Calculated properties

DFT-r2SCAN run on Fe₇Ta₆ mu phase finished: conventional cell volume (hexagonal axes) = 556.9 Å³, number of atoms in the cell = 39
HSE06+D3 run on monoclinic C₇H₅N in Pc finished: cell volume = 275.0 Å³, number of formula units Z = 2
DFT-r2SCAN run on orthorhombic ZnMg₂S₃ in Fdd2 finished: conventional cell volume = 2075 Å³, number of atoms in the cell = 96, volume per atom = 21.61 Å³
DFT (LDA) run on monoclinic ReNbTaS₆ in Cm finished: unit-cell volume = 322.3 Å³, number of atoms in the cell = 18, volume per atom = 17.90 Å³
GFN1-xTB (tight binding) run on rhombohedral ZrSi₄C₅ in R3m finished: cell volume (hexagonal axes) = 371.4 Å³, number of formula units Z = 3
DFT-PBEsol run on tetragonal Cs₂KBP₂ in I4/mmm finished: unit cell volume = 452.7 Å³, number of formula units Z = 2, volume per atom = 37.73 Å³
DFT (LDA) run on β-InSe in P63/mmc finished: unit cell volume = 222.3 Å³, number of atoms in the cell = 8
DFT-PBEsol run on Au4Ag5Sn3 in P3m1 finished: volume of the unit cell = 222.4 Å³, number of formula units Z = 1, volume per atom = 18.53 Å³
DFT-PBEsol run on ScRhAu2 in I4/mmm finished: cell volume V (8 atoms) = 130.0 Å³
DFT-r2SCAN run on tetragonal ZrHf₅Si₂O₁₆ in I-4m2 finished: unit cell volume = 496.4 Å³, number of formula units Z = 2
SevenNet-l3i5+D3(BJ) (machine-learned potential) run on orthorhombic HfO₂ in Pca2₁ finished: unit cell volume = 133.1 Å³, number of formula units Z = 4
DFT (LDA) run on Rh4NiPtAl6 in I4/mmm finished: cell volume V = 309.6 Å³, number of atoms in the cell = 24
DFT-r2SCAN run on A15 Mo3Os in Pm-3n finished: cell volume V (8 atoms) = 122.7 Å³, volume per atom = 15.33 Å³
GFN1-xTB (tight binding) run on rock-salt TiN in Fm-3m finished: volume of the conventional unit cell = 73.32 Å³, number of atoms in the cell = 8
DFT-r2SCAN run on tetragonal GaMg₂CuSe₄ in I-4 finished: cell volume = 384.2 Å³, number of atoms in the cell = 16
DFT-PBE run on orthorhombic ZnNaHCl₂ in Pmmm finished: cell volume (Z = 1) = 88.09 Å³